trigonal Li2Sr3In (P-3m1) / DFT (r2SCAN) / mean Bader atomic volume of lithium 5.4 Å³ / mean Bader atomic volume of strontium 27.7 Å³ / mean Bader atomic volume of indium 84.4 Å³